Cs₂Hg₃F₆ (I4/mmm) | r²SCAN | ΔEf: -1.81 eV/atom